First-principles data

According to PBEsol, Lu2S3 [P2_1/m] has a unit cell volume (Z = 2) of 235.3 Å³ and a volume per atom of 23.53 Å³.
At the r2SCAN level, SnCo2Mn [Fm-3m] shows a volume of the conventional unit cell of 210.8 Å³ and a number of atoms in the cell of 16.
At the r2SCAN level, Zr3Ca4O10 [I4/mmm] shows a volume of the conventional unit cell of 479.8 Å³, a number of formula units Z of 2 and a volume per atom of 14.11 Å³.
At the r2SCAN level, Pb2MgTeO6 [Fm-3m] shows a conventional cell volume (40 atoms) of 509.2 Å³.
According to MACE-MPA-0 (machine-learned potential), Ni5Ta [C2/m] has a conventional cell volume of 143.4 Å³ and a number of formula units Z of 2.
At the PBEsol level, chalcopyrite SnZnAs2 [I-42d] shows a unit cell volume (Z = 4) of 401.3 Å³.
At the PBEsol level, LaYSe2 [P4/mmm] shows a unit cell volume (Z = 1) of 101.2 Å³.
At the r2SCAN+rVV10 level, MoO2F2 [Fmm2] shows a volume of the conventional unit cell of 252.0 Å³, a number of atoms in the cell of 20 and a volume per atom of 12.60 Å³.
According to r2SCAN+D3(BJ), Hf2CS2 [I4/mmm] has a volume of the conventional unit cell (Z = 2) of 203.0 Å³.
At the PET-OMat-S+D3(BJ) (machine-learned potential) level, TlSbS3 [Cmc21] shows a volume of the conventional unit cell of 478.8 Å³ and a number of atoms in the cell of 20.
According to r2SCAN+D3(BJ)-ATM, C14H10P2 [P21/c] has a cell volume (Z = 2) of 583.2 Å³ and a volume per atom of 11.22 Å³.
According to r2SCAN, IrTeBr [P3m1] has a unit cell volume (Z = 1) of 82.29 Å³.
At the HISS level, Ga3Au4La [P4/mmm] shows a cell volume V of 160.4 Å³, a number of formula units Z of 1 and a volume per atom of 20.06 Å³.
According to PBE, MoTaN2 [P-3m1] has a unit cell volume of 42.03 Å³, a number of atoms in the cell of 4 and a volume per atom of 10.51 Å³.
At the PET-MAD-S 1.6 (machine-learned potential) level, TiPdAgIn [F-43m] shows a unit cell volume of 273.2 Å³ and a number of atoms in the cell of 16.
According to r2SCAN, chalcopyrite InLiTe2 [I-42d] has a unit-cell volume of 534.1 Å³ and a number of formula units Z of 4.
According to r2SCAN, Tl2CsAsO4 [Imm2] has a unit cell volume (16 atoms) of 344.5 Å³ and a volume per atom of 21.53 Å³.
According to r2SCAN, CuLiSe [P-6m2] has a cell volume of 53.80 Å³ and a number of formula units Z of 1.
At the PBE level, Mo2Ta3C5 [Immm] shows a unit-cell volume (Z = 2) of 218.1 Å³.
At the r2SCAN+rVV10 level, RbK2AuSi4 [P-4m2] shows a cell volume V of 242.6 Å³ and a number of formula units Z of 1.
At the r2SCAN level, defect chalcopyrite Ga2HgS4 [I-4] shows a cell volume of 320.5 Å³ and a number of atoms in the cell of 14.
At the MACE-MPA-0 (machine-learned potential) level, Sc2Cu3 [I4/mmm] shows a volume of the conventional unit cell (10 atoms) of 160.8 Å³ and a volume per atom of 16.08 Å³.
According to r2SCAN, cubic InP [F-43m] has a unit cell volume of 205.7 Å³ and a number of formula units Z of 4.
According to LDA, ZnSnCdO3 [P4mm] has a volume of the unit cell (Z = 2) of 169.1 Å³.
At the r2SCAN level, GeTi4C4Sn [I-4] shows a unit-cell volume (20 atoms) of 308.6 Å³.
At the r2SCANh level, Sr4BaS5 [Immm] shows a volume of the conventional unit cell of 572.6 Å³ and a number of formula units Z of 2.
At the PBEsol level, WVNbTi [F-43m] shows a cell volume V (Z = 4) of 247.9 Å³.
According to MACE-MPA-0 (machine-learned potential), VTiB6 [Cm] has a conventional cell volume (Z = 2) of 130.9 Å³.
At the PBEsol level, SnZrTiHf [P4mm] shows a unit cell volume (4 atoms) of 80.58 Å³.
At the r2SCAN level, YPd2Sn [Fm-3m] shows a cell volume of 307.8 Å³, a number of atoms in the cell of 16 and a volume per atom of 19.23 Å³.
At the PET-MAD-S 1.6 (machine-learned potential) level, Al4GaP2As3 [Imm2] shows a volume of the conventional unit cell (20 atoms) of 438.0 Å³.
At the rev-vdW-DF2 level, Ta2HfC3 [P-3m1] shows a unit-cell volume of 137.3 Å³ and a number of formula units Z of 2.